DFT (PBEsol) predicts that CoPd [Pm-3m] has a volume of the conventional unit cell (Z = 1) of 25.69 Å³. rVV10 gives C₂H₆Mg [P2₁/c, #14] a conventional cell volume (18 atoms) of 160.0 Å³. DFT (r2SCAN) predicts that BeLiAs [R3m, #160] has a conventional cell volume (hexagonal axes, Z = 9) of 371.8 Å³. HSEsol gives Th₃N₄ (trithorium tetranitride) [R-3m, #166] a unit cell volume (hexagonal axes) of 345.9 Å³ and a number of formula units Z of 3. hybrid DFT (HSE06) gives ZnAu₆La₂ [P-3m1, #164] a volume of the unit cell (Z = 1) of 196.2 Å³. DFT (r2SCAN) gives hexagonal Ga2S3 [P61] a volume of the unit cell (Z = 6) of 659.1 Å³ and a volume per atom of 21.97 Å³. DFT (r2SCAN) predicts that NiAuPd3In [P-6m2] has a volume of the unit cell of 94.07 Å³ and a number of atoms in the cell of 6. DFT (r2SCAN) predicts that AlZnPt₂GeSi [Pnma, #62] has a volume of the conventional unit cell (24 atoms) of 403.2 Å³ and a volume per atom of 16.80 Å³. DFT (r2SCAN) predicts that Rb4K2CdP2Te [R-3m] has a unit-cell volume (hexagonal axes, Z = 3) of 1274 Å³. SevenNet-0 (machine-learned potential) predicts that Ga5Al2P3Sb4 [R3m] has a unit cell volume (hexagonal axes) of 1079 Å³ and a number of formula units Z of 3. r²SCAN+D4 predicts that Al₃InB₂Sb₆ [P3m1, #156] has a unit cell volume (12 atoms) of 313.5 Å³. hybrid DFT (HSE06) gives TaYSrBaO₆ [I-4, #82] a conventional cell volume (Z = 2) of 290.7 Å³. DFT (LDA) gives AlPtRuNb [I-4m2, #119] a cell volume of 116.8 Å³, a number of formula units Z of 2 and a volume per atom of 14.60 Å³. DFT (r2SCAN) predicts that BiCuPdSeS [Cmc2₁, #36] has a cell volume V (20 atoms) of 420.1 Å³ and a volume per atom of 21.00 Å³. DFT (r2SCAN) predicts that Fe₁₂Mn₁₇ [I-43m, #217] has a cell volume of 761.5 Å³ and a number of formula units Z of 2. DFT (r2SCAN) predicts that In₂AuNb [P4/mmm, #123] has a conventional cell volume (4 atoms) of 77.16 Å³. PET-OMAD-S+D3(BJ) (machine-learned potential) predicts that CuAu-ordered Ga2AsSb [P-4m2] has a conventional cell volume of 98.63 Å³ and a number of atoms in the cell of 4. revTPSS predicts that In₂CuPd₅ [P4/mmm, #123] has a unit cell volume of 121.8 Å³ and a number of formula units Z of 1. r²SCAN+rVV10 predicts that NaAlTe2 [Pna21] has a conventional cell volume of 504.3 Å³, a number of atoms in the cell of 16 and a volume per atom of 31.52 Å³. optB88-vdW gives Zn₄Ca₃ [Immm, #71] a volume of the unit cell (Z = 2) of 332.0 Å³. hybrid DFT (HSE06) predicts that In₂Sc₃LuN₆ [P3m1, #156] has a unit cell volume of 144.7 Å³ and a number of atoms in the cell of 12. DFT (r2SCAN) predicts that ordered TaW₀.₅Mo₀.₅ [P4/mmm, #123] has a unit cell volume (4 atoms) of 67.05 Å³ and a volume per atom of 16.76 Å³. r²SCAN+D3 predicts that stannite-type CCoTS has a unit cell volume of 304.3 Å³ and a number of formula units Z of 2. hybrid DFT (HSE06) predicts that PbCa₂Ba [Cmcm, #63] has a unit cell volume (Z = 4) of 663.3 Å³. DFT (r2SCAN) gives InGaAlAs3 [I4mm] a unit cell volume (Z = 2) of 259.4 Å³. MACE-MPA-0 (machine-learned potential) predicts that AlCNi3 [Pm-3m] has a unit-cell volume (5 atoms) of 53.45 Å³. DFT (PBEsol) gives zinc-blende BeSe [F-43m] a unit cell volume (Z = 4) of 134.9 Å³. DFT (r2SCAN) gives GaCo₂Pr [P2/m, #10] a cell volume V (Z = 2) of 142.2 Å³ and a volume per atom of 17.78 Å³. DFT (r2SCAN) predicts that As₂O₃ (diarsenic trioxide) [P1, #1] has a cell volume V (10 atoms) of 168.9 Å³ and a volume per atom of 16.89 Å³. PET-MAD-S 1.6+D3(BJ) (machine-learned potential) gives C14H12F4I2N2 [P21/c] a unit-cell volume of 802.0 Å³ and a number of formula units Z of 2. r²SCAN+rVV10 predicts that C₇H₁₂N₆ [P-1, #2] has a volume of the unit cell of 392.5 Å³, a number of atoms in the cell of 50 and a volume per atom of 7.850 Å³. BEEF-vdW predicts that InCuPt₂ [Fm-3m, #225] has a cell volume V (16 atoms) of 261.0 Å³.